Calculated properties

At the r2SCAN level, CaHf2N3 (P-3m1) shows a net moment of 0.00 μB/formula unit.

At the r2SCAN level, Co1 Pt6 Rh2 (Fmmm, orthorhombic) shows a net moment of 5.74 μB/formula unit.

According to r2SCAN, Au1 In1 Y2 (Fm3̄m, cubic) has a net moment of 0.00 μB/formula unit.

At the HSEsol level, CsMgAuSe2 (Cmme) shows a net moment of 0.00 μB/formula unit.

According to HSE06, Au1 Ge1 Mn2 (P4/mmm, tetragonal) (remark: other calculations of this phase find no net moment) has a net moment of 8.69 μB/formula unit.

At the HISS level, Fe4Pd2Pt3 (Fmm2) (remark: doubtful: the cells may differ in a second way, such as a distortion that only some of them made, so their differences needn't come from the stated change; another spin order may be lower) shows a net moment of 14.73 μB/formula unit.

At the r2SCAN level, Ca1 O6 Te1 Zr1 (P312, trigonal) shows a net moment of 0.00 μB/formula unit.

At the rev-vdW-DF2 level, O3 Sn2 (R3̄, rhombohedral) shows a net moment of 0.00 μB/formula unit.

According to r²SCAN+rVV10, Cd1 Se4 Sn1 Tl2 (I4̄2m, tetragonal) has a net moment of 0.00 μB/formula unit.

According to r²SCAN+rVV10, C6 Hf9 Pb4 (P3̄m1, trigonal) has a net moment of 0.00 μB/formula unit.

At the PBEsol level, CoVAs2 (Pmn21) (remark: another spin order may be lower) shows a net moment of 1.70 μB/formula unit.

According to PBE, Hf1 Nb2 Sn1 (P4₂/mmc, tetragonal) has a net moment of 0.00 μB/formula unit.